{"formula": "Fe4Co", "sg": "C2/m", "xc": "PBEsol", "remark": "doubtful", "cell volume (10 atoms) [Å³]": 98.40}
{"formula": "HfZrZnGa", "sg": "F222", "xc": "HISS", "cell volume (Z = 4) [Å³]": 292.0}